Simulation summary

Q: What does DFT-HSE06 give for KLiF2 (C2/m) (remark: doubtful: the cell and its end members may not have kept one structure)?
A: The energy of mixing from KF and LiF in the Fm-3m structure is 92.14 meV/atom.